First-principles data

rhombohedral Y2CoRu3 (R-3m, rhombohedral) was studied in r2SCAN meta-GGA, where its total magnetic moment equals 0.82 μB/formula unit.
Within r2SCAN meta-GGA, cubic Rh7In (Fm-3m, cubic) is found to have a magnetic moment of 0.00 μB/formula unit.
rhombohedral K3Na2Se4I (R3m, rhombohedral) was studied in r2SCAN+rVV10, where its net magnetisation equals 0.00 μB per formula unit.
Within r2SCAN+rVV10, cubic perovskite CsCdBr3 (Pm-3m) is found to have a net moment of 0.00 μB/formula unit.
Within r2SCAN meta-GGA, Cs2AgCdF6 (I4/mmm) is found to have a magnetic moment of 0.00 μB per formula unit.
Within r2SCAN meta-GGA, hexagonal Ca3(BO3)As (P6_3/mmc, hexagonal) is found to have a net magnetic moment of 0.00 μB per formula unit.
hexagonal Mo2Ga2C (P6_3/mmc, hexagonal) was studied in r2SCAN meta-GGA, where its total spin moment equals 0.00 μB/formula unit.
Within r2SCAN meta-GGA, rhombohedral Ag6GeF12 (R-3, rhombohedral) is found to have a total spin moment of 2.00 μB/formula unit.
rhombohedral MnMgSe2 (R3m, rhombohedral) was studied in DFT (PBE) (remark: not the ground state), where its net magnetic moment equals 5.0 μB/formula unit.
Within DFT (PBEsol), orthorhombic LaCoRhPt3 (Imma, orthorhombic) (remark: not the ground state; doubtful: two programs disagree under PBEsol) is found to have a net magnetic moment of 1.28 μB per formula unit.
Within r2SCAN meta-GGA, cubic PbSO3F4 (P2_13, cubic) is found to have a total spin moment of 0.00 μB/formula unit.
Within r2SCAN meta-GGA, rhombohedral K4IrO6 (R-3c, rhombohedral) is found to have a net magnetic moment of 1.00 μB per formula unit.
monoclinic dilithium cuprate (Li2CuO2) (C2/c, monoclinic) was studied in PBE+D3(BJ) (remark: other calculations of this phase find no net moment), where its net moment per formula unit equals 1.0 μB.
Within r2SCAN+U, Na3BiCo2W2O12 (P1) is found to have a total spin moment per formula unit of 0.00 μB.
Within r2SCAN meta-GGA, cubic VCrRuGe (F-43m, cubic) is found to have a magnetic moment per formula unit of 1.0 μB.
hexagonal TiSTe (P-6m2, hexagonal) was studied in DFT-LDA, where its net moment per formula unit equals 0.00 μB.
Within mBEEF, orthorhombic TiV2Co6Sn3 (Immm, orthorhombic) (remark: another spin order may be lower) is found to have a net magnetisation of 8.00 μB per formula unit.
tetragonal Sr2RuIrSi2 (P-4m2, tetragonal) was studied in r2SCAN meta-GGA, where its magnetic moment per formula unit equals 0.58 μB.
Within r2SCAN meta-GGA, hexagonal NbWMo2Co12 (P-6m2, hexagonal) (remark: another spin order may be lower) is found to have a total magnetic moment of 5.15 μB per formula unit.
Mg2ZnWO6 (R3) was studied in HSE06 hybrid DFT, where its net magnetic moment equals 0.00 μB/formula unit.
Within r2SCAN+rVV10, rhombohedral KNaSc2Te4 (R-3m, rhombohedral) is found to have a net magnetic moment of 0.00 μB/formula unit.
orthorhombic V2Ir2Ge9 (Imm2, orthorhombic) was studied in HSE06 hybrid DFT, where its magnetic moment per formula unit equals 0.00 μB.
tetrataenite (NiFe) was studied in SCAN, where its net moment equals 3.45 μB/formula unit.
Within r2SCAN meta-GGA, monoclinic Co2InCu (Cm, monoclinic) (remark: another spin order may be lower) is found to have a magnetic moment per formula unit of 3.23 μB.